Compound	Symmetry	Method	Result
rhombohedral N$_3$Ti$_2$W$_2$	R$\bar{3}$m	r2SCAN	compression modulus 330 GPa
tetragonal Cl$_6$NaTa	P4$_2$/m	HSE06	computed smallest direct gap 3.97 eV
cubic AgAlCu	F$\bar{4}$3m	LDA	lowest Γ-point phonon frequency excluding acoustic modes (imaginary reported as negative) 182.8 1/cm
delta-AuSn	P63/mmc	PBE	electronic DOS in a window of about ±0.2 eV centered on the Fermi energy 0.336 states/eV per atom; avg. Fermi velocity v$_F$ 11.26 10⁵ m/s